DFT results

Task: estimate the r2SCAN result for Mg<sub>2</sub>Pd<sub>4</sub>Cu<sub>3</sub> (space group C2/m) (remark: metallic, and in good metals electrons carry most of the heat).
Answer: B/G ratio 3.03, longitudinal wave velocity 4.73 km/s, S-wave velocity V<sub>S</sub> 2.27 km/s, average elastic wave velocity v<sub>m</sub> 2.55 km/s, θ<sub>Debye</sub> 314 K and minimum lattice contribution to the thermal conductivity 0.88 W/(m·K)

Task: estimate the r2SCAN result for SmCuW<sub>2</sub>O<sub>8</sub> (space group P-1).
Answer: B/G ratio 2.30, longitudinal wave velocity 4.65 km/s, S-wave velocity V<sub>S</sub> 2.44 km/s, average elastic wave velocity v<sub>m</sub> 2.73 km/s, θ<sub>Debye</sub> 346 K and minimum lattice contribution to the thermal conductivity 0.96 W/(m·K)

Task: estimate the r2SCAN result for BaBiF<sub>7</sub> (space group Pa-3).
Answer: B/G ratio 2.27, longitudinal wave velocity 3.58 km/s, S-wave velocity V<sub>S</sub> 1.89 km/s, average elastic wave velocity v<sub>m</sub> 2.11 km/s, θ<sub>Debye</sub> 260 K and minimum lattice contribution to the thermal conductivity 0.70 W/(m·K)

Q: What does r2SCAN give for Ba<sub>2</sub>MgO<sub>3</sub> (space group C2/c)?
A: The B/G ratio is 2.16, the longitudinal wave velocity is 4.81 km/s, the S-wave velocity V<sub>S</sub> is 2.58 km/s, the average elastic wave velocity v<sub>m</sub> is 2.88 km/s, the θ<sub>Debye</sub> is 329 K and the minimum lattice contribution to the thermal conductivity is 0.82 W/(m·K).

Q: What does r2SCAN give for LaPdAuGa<sub>2</sub> (space group P4/nmm) (remark: metallic, and in good metals electrons carry most of the heat)?
A: The B/G ratio is 4.12, the longitudinal wave velocity is 3.79 km/s, the S-wave velocity V<sub>S</sub> is 1.62 km/s, the average elastic wave velocity v<sub>m</sub> is 1.83 km/s, the θ<sub>Debye</sub> is 200 K and the minimum lattice contribution to the thermal conductivity is 0.53 W/(m·K).

Q: What does r2SCAN+rVV10 give for La<sub>5</sub>Se<sub>5</sub>S<sub>2</sub> (space group C2/m) (remark: metallic, and in good metals electrons carry most of the heat)?
A: The B/G ratio is 2.30, the longitudinal wave velocity is 4.32 km/s, the S-wave velocity V<sub>S</sub> is 2.27 km/s, the average elastic wave velocity v<sub>m</sub> is 2.54 km/s, the θ<sub>Debye</sub> is 246 K and the minimum lattice contribution to the thermal conductivity is 0.52 W/(m·K).

Task: estimate the r2SCAN result for La<sub>3</sub>PtAl<sub>3</sub>Ge<sub>2</sub> (space group P-62m) (remark: metallic, and in good metals electrons carry most of the heat).
Answer: B/G ratio 3.58, longitudinal wave velocity 3.93 km/s, S-wave velocity V<sub>S</sub> 1.77 km/s, average elastic wave velocity v<sub>m</sub> 2.00 km/s, θ<sub>Debye</sub> 210 K and minimum lattice contribution to the thermal conductivity 0.52 W/(m·K)

Task: estimate the r2SCAN result for Ta<sub>6</sub>VMo<sub>5</sub> (space group Immm) (remark: metallic, and in good metals electrons carry most of the heat).
Answer: B/G ratio 2.63, longitudinal wave velocity 5.03 km/s, S-wave velocity V<sub>S</sub> 2.53 km/s, average elastic wave velocity v<sub>m</sub> 2.84 km/s, θ<sub>Debye</sub> 331 K and minimum lattice contribution to the thermal conductivity 0.86 W/(m·K)

Q: What does r2SCAN+U give for CoP2O7 (space group P-1)?
A: The B/G ratio is 1.11, the longitudinal wave velocity is 4.59 km/s, the S-wave velocity V<sub>S</sub> is 2.93 km/s, the average elastic wave velocity v<sub>m</sub> is 3.22 km/s, the θ<sub>Debye</sub> is 406 K and the minimum lattice contribution to the thermal conductivity is 1.0 W/(m·K).

Q: What does r2SCAN give for Nb3Pt2N (space group P4132) (remark: metallic, and in good metals electrons carry most of the heat)?
A: The B/G ratio is 2.63, the longitudinal wave velocity is 5.57 km/s, the S-wave velocity V<sub>S</sub> is 2.80 km/s, the average elastic wave velocity v<sub>m</sub> is 3.14 km/s, the θ<sub>Debye</sub> is 383 K and the minimum lattice contribution to the thermal conductivity is 1.0 W/(m·K).

Q: What does r2SCAN give for Sr<sub>2</sub>Ni<sub>5</sub>Zn<sub>5</sub> (space group Pmmm) (remark: metallic, and in good metals electrons carry most of the heat)?
A: The B/G ratio is 1.98, the longitudinal wave velocity is 4.83 km/s, the S-wave velocity V<sub>S</sub> is 2.65 km/s, the average elastic wave velocity v<sub>m</sub> is 2.95 km/s, the θ<sub>Debye</sub> is 351 K and the minimum lattice contribution to the thermal conductivity is 0.90 W/(m·K).

Q: What does r2SCAN+U give for AlTi<sub>2</sub>VO<sub>6</sub> (space group P1)?
A: The B/G ratio is 2.29, the longitudinal wave velocity is 8.73 km/s, the S-wave velocity V<sub>S</sub> is 4.59 km/s, the average elastic wave velocity v<sub>m</sub> is 5.13 km/s, the θ<sub>Debye</sub> is 709 K and the minimum lattice contribution to the thermal conductivity is 2.1 W/(m·K).

Q: What does r2SCAN give for CaVSeO6 (space group P-31c)?
A: The B/G ratio is 2.20, the longitudinal wave velocity is 6.82 km/s, the S-wave velocity V<sub>S</sub> is 3.63 km/s, the average elastic wave velocity v<sub>m</sub> is 4.06 km/s, the θ<sub>Debye</sub> is 530 K and the minimum lattice contribution to the thermal conductivity is 1.5 W/(m·K).

Q: What does r2SCAN give for SnSi2O6 (space group C2/c)?
A: The B/G ratio is 1.65, the longitudinal wave velocity is 6.91 km/s, the S-wave velocity V<sub>S</sub> is 4.00 km/s, the average elastic wave velocity v<sub>m</sub> is 4.44 km/s, the θ<sub>Debye</sub> is 575 K and the minimum lattice contribution to the thermal conductivity is 1.6 W/(m·K).

Q: What does r2SCAN give for AlCrS<sub>3</sub> (space group Pnma)?
A: The B/G ratio is 1.74, the longitudinal wave velocity is 5.28 km/s, the S-wave velocity V<sub>S</sub> is 3.01 km/s, the average elastic wave velocity v<sub>m</sub> is 3.35 km/s, the θ<sub>Debye</sub> is 364 K and the minimum lattice contribution to the thermal conductivity is 0.84 W/(m·K).

Q: What does r2SCAN give for YPd5In2 (space group I4/mmm) (remark: metallic, and in good metals electrons carry most of the heat)?
A: The B/G ratio is 2.65, the longitudinal wave velocity is 4.45 km/s, the S-wave velocity V<sub>S</sub> is 2.23 km/s, the average elastic wave velocity v<sub>m</sub> is 2.50 km/s, the θ<sub>Debye</sub> is 288 K and the minimum lattice contribution to the thermal conductivity is 0.74 W/(m·K).

Q: What does r2SCAN give for Zr<sub>6</sub>InC (space group R-3) (remark: metallic, and in good metals electrons carry most of the heat)?
A: The B/G ratio is 2.30, the longitudinal wave velocity is 5.03 km/s, the S-wave velocity V<sub>S</sub> is 2.64 km/s, the average elastic wave velocity v<sub>m</sub> is 2.95 km/s, the θ<sub>Debye</sub> is 318 K and the minimum lattice contribution to the thermal conductivity is 0.75 W/(m·K).

Task: estimate the r2SCAN result for Y<sub>4</sub>GePSe<sub>2</sub> (space group P2/m) (remark: metallic, and in good metals electrons carry most of the heat).
Answer: B/G ratio 1.47, longitudinal wave velocity 5.34 km/s, S-wave velocity V<sub>S</sub> 3.19 km/s, average elastic wave velocity v<sub>m</sub> 3.53 km/s, θ<sub>Debye</sub> 363 K and minimum lattice contribution to the thermal conductivity 0.78 W/(m·K)

Task: estimate the r2SCAN result for NbVO5 (space group Pnma).
Answer: B/G ratio 2.66, longitudinal wave velocity 7.31 km/s, S-wave velocity V<sub>S</sub> 3.66 km/s, average elastic wave velocity v<sub>m</sub> 4.10 km/s, θ<sub>Debye</sub> 480 K and minimum lattice contribution to the thermal conductivity 1.3 W/(m·K)

Task: estimate the r2SCAN+rVV10 result for Cr<sub>2</sub>PSe<sub>6</sub> (space group P-31m) (remark: metallic, and in good metals electrons carry most of the heat).
Answer: B/G ratio 2.90, longitudinal wave velocity 3.44 km/s, S-wave velocity V<sub>S</sub> 1.67 km/s, average elastic wave velocity v<sub>m</sub> 1.88 km/s, θ<sub>Debye</sub> 203 K and minimum lattice contribution to the thermal conductivity 0.50 W/(m·K)

Q: What does r2SCAN+rVV10 give for KCeSiS<sub>4</sub> (space group P2<sub>1</sub>)?
A: The B/G ratio is 1.66, the longitudinal wave velocity is 3.83 km/s, the S-wave velocity V<sub>S</sub> is 2.21 km/s, the average elastic wave velocity v<sub>m</sub> is 2.46 km/s, the θ<sub>Debye</sub> is 250 K and the minimum lattice contribution to the thermal conductivity is 0.53 W/(m·K).

Q: What does r2SCAN give for Ag6AuSb (space group P4/mmm) (remark: metallic, and in good metals electrons carry most of the heat)?
A: The B/G ratio is 4.48, the longitudinal wave velocity is 3.42 km/s, the S-wave velocity V<sub>S</sub> is 1.42 km/s, the average elastic wave velocity v<sub>m</sub> is 1.61 km/s, the θ<sub>Debye</sub> is 181 K and the minimum lattice contribution to the thermal conductivity is 0.50 W/(m·K).

Q: What does r2SCAN give for LaMgSn<sub>2</sub> (space group I-42m) (remark: metallic, and in good metals electrons carry most of the heat)?
A: The B/G ratio is 1.54, the longitudinal wave velocity is 4.21 km/s, the S-wave velocity V<sub>S</sub> is 2.48 km/s, the average elastic wave velocity v<sub>m</sub> is 2.75 km/s, the θ<sub>Debye</sub> is 272 K and the minimum lattice contribution to the thermal conductivity is 0.56 W/(m·K).

Q: What does r2SCAN+rVV10 give for SnGe<sub>2</sub>As<sub>3</sub> (space group C2/m)?
A: The B/G ratio is 1.49, the longitudinal wave velocity is 3.40 km/s, the S-wave velocity V<sub>S</sub> is 2.02 km/s, the average elastic wave velocity v<sub>m</sub> is 2.24 km/s, the θ<sub>Debye</sub> is 227 K and the minimum lattice contribution to the thermal conductivity is 0.48 W/(m·K).

Task: estimate the r2SCAN result for NiAuGa<sub>4</sub> (space group P4/mmm) (remark: metallic, and in good metals electrons carry most of the heat).
Answer: B/G ratio 2.91, longitudinal wave velocity 4.21 km/s, S-wave velocity V<sub>S</sub> 2.04 km/s, average elastic wave velocity v<sub>m</sub> 2.29 km/s, θ<sub>Debye</sub> 267 K and minimum lattice contribution to the thermal conductivity 0.71 W/(m·K)

Task: estimate the r2SCAN+U result for CuCrW<sub>2</sub>O<sub>8</sub> (space group C2/c).
Answer: B/G ratio 2.44, longitudinal wave velocity 5.79 km/s, S-wave velocity V<sub>S</sub> 2.98 km/s, average elastic wave velocity v<sub>m</sub> 3.34 km/s, θ<sub>Debye</sub> 450 K and minimum lattice contribution to the thermal conductivity 1.3 W/(m·K)

Q: What does r2SCAN give for BaMgRu<sub>2</sub>Ge<sub>2</sub> (space group P4mm) (remark: metallic, and in good metals electrons carry most of the heat)?
A: The B/G ratio is 1.74, the longitudinal wave velocity is 3.99 km/s, the S-wave velocity V<sub>S</sub> is 2.28 km/s, the average elastic wave velocity v<sub>m</sub> is 2.53 km/s, the θ<sub>Debye</sub> is 269 K and the minimum lattice contribution to the thermal conductivity is 0.61 W/(m·K).

Task: estimate the r2SCAN result for TbRhIn<sub>5</sub> (space group P4/mmm) (remark: metallic, and in good metals electrons carry most of the heat).
Answer: B/G ratio 2.00, longitudinal wave velocity 3.91 km/s, S-wave velocity V<sub>S</sub> 2.14 km/s, average elastic wave velocity v<sub>m</sub> 2.39 km/s, θ<sub>Debye</sub> 251 K and minimum lattice contribution to the thermal conductivity 0.57 W/(m·K)

Task: estimate the r2SCAN result for NiPt<sub>2</sub>Al<sub>4</sub> (space group R-3m) (remark: metallic, and in good metals electrons carry most of the heat).
Answer: B/G ratio 3.21, longitudinal wave velocity 5.14 km/s, S-wave velocity V<sub>S</sub> 2.41 km/s, average elastic wave velocity v<sub>m</sub> 2.71 km/s, θ<sub>Debye</sub> 329 K and minimum lattice contribution to the thermal conductivity 0.92 W/(m·K)

Task: estimate the r2SCAN result for Hf<sub>2</sub>AuGa<sub>2</sub> (space group P4/mbm) (remark: metallic, and in good metals electrons carry most of the heat).
Answer: B/G ratio 1.58, longitudinal wave velocity 4.53 km/s, S-wave velocity V<sub>S</sub> 2.65 km/s, average elastic wave velocity v<sub>m</sub> 2.94 km/s, θ<sub>Debye</sub> 335 K and minimum lattice contribution to the thermal conductivity 0.80 W/(m·K)

Task: estimate the r2SCAN result for Ca<sub>2</sub>Pt<sub>3</sub>AgGa<sub>4</sub> (space group P-4m2) (remark: metallic, and in good metals electrons carry most of the heat).
Answer: B/G ratio 5.52, longitudinal wave velocity 3.72 km/s, S-wave velocity V<sub>S</sub> 1.42 km/s, average elastic wave velocity v<sub>m</sub> 1.61 km/s, θ<sub>Debye</sub> 179 K and minimum lattice contribution to the thermal conductivity 0.51 W/(m·K)

Q: What does r2SCAN give for NbPtGa (space group P63/mmc) (remark: metallic, and in good metals electrons carry most of the heat)?
A: The B/G ratio is 3.01, the longitudinal wave velocity is 4.85 km/s, the S-wave velocity V<sub>S</sub> is 2.33 km/s, the average elastic wave velocity v<sub>m</sub> is 2.62 km/s, the θ<sub>Debye</sub> is 311 K and the minimum lattice contribution to the thermal conductivity is 0.84 W/(m·K).